Calculated properties

Task: estimate the DFT (r2SCAN) result for Ag3InHfO5 in P-31m, trigonal.
Answer: unit-cell volume 897.6 Å³, number of formula units Z 6 and volume per atom 14.96 Å³

Task: estimate the BEEF-vdW result for BeZnGe2N4 in I-4, tetragonal.
Answer: unit-cell volume 170.0 Å³ and number of formula units Z 2

Task: estimate the DFT (r2SCAN) result for Re3B in Pnma, orthorhombic.
Answer: volume of the conventional unit cell (Z = 4) 198.4 Å³

Q: What does r2SCAN+D3(BJ) give for At2Br in C2, monoclinic?
A: The unit-cell volume (Z = 4) is 514.3 Å³.

Task: estimate the DFT (r2SCAN) result for Ta3V in Pm-3n.
Answer: cell volume V (Z = 2) 139.1 Å³

Q: What does DFT (PBE) give for RuCoSi2 in P4/mmm, tetragonal?
A: The volume of the unit cell (Z = 1) is 46.96 Å³.

Q: What does DFT (PBEsol) give for SbAlP2 in Cm, monoclinic?
A: The unit cell volume is 557.8 Å³, the number of formula units Z is 6 and the volume per atom is 23.24 Å³.

Task: estimate the r2SCAN+rVV10 result for Pt2NiAl3 in P4/mmm, tetragonal.
Answer: cell volume V 80.66 Å³ and number of atoms in the cell 6